Computed values

WPd$_{12}$ in Im-3
functional: r2SCAN
unit cell volume: 402.9 Å³
number of formula units Z: 2

WMoSe$_{4}$ in P-6m2
functional: HSE06+D3
unit-cell volume: 115.0 Å³
number of formula units Z: 1
volume per atom: 19.16 Å³

B-Ta$_{2}$O$_{5}$
functional: MACE-MPA-0+D3(BJ) (machine-learned potential)
unit cell volume (Z = 4): 338.3 Å³
volume per atom: 12.08 Å³

Mg$_{2}$SnPBr$_{3}$ in P4/mmm
functional: PBEsol
unit cell volume (Z = 1): 175.7 Å³

SrCaNCl in R3m
functional: optB86b-vdW+U
cell volume V (hexagonal axes, 12 atoms): 247.5 Å³

EuH2 in Pnma
functional: SevenNet-l3i5+D3(BJ) (machine-learned potential)
conventional cell volume: 154.9 Å³
number of atoms in the cell: 12
volume per atom: 12.91 Å³

MoCu$_{2}$ in I4/mmm
functional: SG4
conventional cell volume: 76.34 Å³
number of atoms in the cell: 6

PrCoSb2 in P4/nmm
functional: r2SCAN
unit cell volume: 192.6 Å³
number of formula units Z: 2

Cr$_{4}$AgZnTe$_{2}$Se$_{6}$ in R3m
functional: r2SCAN
cell volume V (hexagonal axes, 42 atoms): 948.0 Å³
volume per atom: 22.57 Å³

CaAgSI in R-3m
functional: PET-OMat-S+D3(BJ) (machine-learned potential)
unit cell volume (hexagonal axes, Z = 6): 636.1 Å³

dhcp La
functional: RPBE
volume of the conventional unit cell: 156.5 Å³
number of atoms in the cell: 4

CdTiTeO$_{6}$ in P312
functional: SevenNet-l3i5 (machine-learned potential)
volume of the unit cell (9 atoms): 115.9 Å³
volume per atom: 12.88 Å³

Hf3TiS8 in P-4m2
functional: PBE
volume of the conventional unit cell (12 atoms): 240.2 Å³
volume per atom: 20.01 Å³

Mo$_{2}$(PO$_{4}$)$_{3}$ in P-1
functional: r2SCAN+U
cell volume V (Z = 2): 471.2 Å³

MnCo in Pmm2
functional: r2SCAN
unit cell volume: 99.36 Å³
number of formula units Z: 4

Sr$_{12}$Au$_{6}$Al in Im-3
functional: r2SCAN
unit cell volume (Z = 2): 1370 Å³

AlBSb$_{2}$ in R3m
functional: PBEsol
volume of the conventional unit cell (hexagonal axes): 281.4 Å³
number of atoms in the cell: 12

Y$_{3}$Pd$_{2}$Hg$_{4}$ in C2/m
functional: PBEsol
unit cell volume: 390.7 Å³
number of formula units Z: 2
volume per atom: 21.70 Å³

potassium hexafluorobismuthate (KBiF6) in P312
functional: PBEsol
remark: doubtful
conventional cell volume (Z = 1): 165.6 Å³

Hf16Ni31InAl16 in I-43m
functional: r2SCAN
unit cell volume: 1788 Å³
number of formula units Z: 2

chalcopyrite ZnGeP2 in I-42d
functional: HSEsol
unit cell volume: 313.4 Å³
number of formula units Z: 4

Y$_{2}$Zr$_{4}$CN$_{2}$ in P-3m1
functional: rev-vdW-DF2
volume of the unit cell (Z = 1): 159.9 Å³
volume per atom: 17.77 Å³

GeSnC in P3m1
functional: PBEsol
unit cell volume (6 atoms): 110.6 Å³

BaMg(CO$_{3}$)$_{2}$ in P2$_{1}$/m
functional: r2SCAN
volume of the conventional unit cell: 238.8 Å³
number of atoms in the cell: 20